Calculated properties

* TaRuN in P4/nmm: r2SCAN+rVV10 cell volume V 71.14 Å³, number of formula units Z 2
* corundum-type V2O3 in R-3c: PET-OMat-S (machine-learned potential) unit cell volume (hexagonal axes, 30 atoms) 321.7 Å³, volume per atom 10.72 Å³
* SrLaNaSSe2 in Cmcm: HSE06 hybrid DFT conventional cell volume (24 atoms) 661.3 Å³
* MnFe2Co2Ni7 in P2/m: DFT (PBEsol) volume of the unit cell (Z = 1) 127.6 Å³
* WTiS4 in P-6m2: rev-vdW-DF2 conventional cell volume 110.4 Å³, number of formula units Z 1, volume per atom 18.40 Å³
* In2Al2NAs3 in Pm: DFT-LDA volume of the conventional unit cell 165.1 Å³, number of formula units Z 1
* HfZrTi2Pd4Cu4Al4 in I-42m: PET-OMat-S (machine-learned potential) conventional cell volume 486.9 Å³, number of formula units Z 2
* PbYb2S4 in Pnma: r2SCAN+rVV10 unit cell volume 678.4 Å³, number of formula units Z 4, volume per atom 24.23 Å³
* Sr2LaF7 in I4: r2SCAN meta-GGA unit cell volume 1501 Å³, number of atoms in the cell 100
* TaSn4S10 in P-3m1: rVV10 volume of the unit cell 343.0 Å³, number of atoms in the cell 15
* Pt2TiGa in P6_3/mmc: r2SCAN+rVV10 cell volume V (Z = 2) 126.7 Å³
* Sr2AgAl in C2: HSE06 hybrid DFT unit cell volume 268.7 Å³, number of atoms in the cell 8
* Zr8AgAuIn2 in C2/m: DFT (PBEsol) unit-cell volume 500.4 Å³, number of atoms in the cell 24
* ScAl2N3 in P3m1: r2SCAN meta-GGA unit cell volume (78 atoms) 840.1 Å³
* ZrTiN2 in C2/m: PET-OMat-S (machine-learned potential) cell volume 262.3 Å³, number of formula units Z 6, volume per atom 10.93 Å³
* Ga4AlN5 in Cm: DFT (PBE) unit cell volume 230.7 Å³, number of formula units Z 2, volume per atom 11.54 Å³
* Mg5In4Sn2 in Pbam: r2SCAN meta-GGA unit cell volume (Z = 2) 527.1 Å³, volume per atom 23.96 Å³
* TlZn(SO4)Cl in P2_1/c: r2SCAN meta-GGA unit cell volume 560.6 Å³, number of formula units Z 4, volume per atom 17.52 Å³
* Ir5RhCo10 in C222: DFT (PBEsol) volume of the conventional unit cell (Z = 2) 374.8 Å³
* FePt3Cu2 in Cmmm: r2SCAN meta-GGA cell volume (Z = 4) 327.5 Å³
* ordered CdSe0.25Te0.75 in R3m: DFT (PBEsol) unit-cell volume (hexagonal axes, 24 atoms) 786.9 Å³
* Ag2H2F5 in Immm: SevenNet-0 (machine-learned potential) unit-cell volume 244.7 Å³, number of atoms in the cell 18
* ScTi2N3 in C2/m: r2SCAN meta-GGA conventional cell volume 240.2 Å³, number of formula units Z 4
* Mg2AgGaSeS3 in Cm: SevenNet-l3i5 (machine-learned potential) volume of the unit cell 375.4 Å³, number of formula units Z 2, volume per atom 23.46 Å³
* SrGa2B2N in I4/mmm: HSE06 hybrid DFT volume of the conventional unit cell (12 atoms) 162.1 Å³
* AlSiTe3 in P-31m: r2SCAN meta-GGA volume of the unit cell 306.1 Å³, number of atoms in the cell 10
* Pt6ZnSn in P4/mmm: MACE-MPA-0 (machine-learned potential) unit cell volume 127.4 Å³, number of formula units Z 1
* Zn4CI4 in I4/mmm: DFT-LDA conventional cell volume (18 atoms) 380.8 Å³, volume per atom 21.15 Å³
* Ti3InO6 in R3: DFT (PBEsol) unit cell volume (hexagonal axes, Z = 3) 329.5 Å³
* CrHf3N5 in Cm: r2SCAN meta-GGA unit cell volume 217.3 Å³, number of atoms in the cell 18, volume per atom 12.07 Å³
* NdCu4Hg in F-43m: r2SCAN meta-GGA unit cell volume (24 atoms) 382.3 Å³
* ZrTiPt2Si2 in R3m: DFT-LDA conventional cell volume (hexagonal axes) 311.0 Å³, number of atoms in the cell 18